formula, space group, method, unit cell volume [Å³], number of atoms in the cell
monoclinic lithium silver fluoride (LiAg2F4), C2/c, r²SCAN, 387.5, 28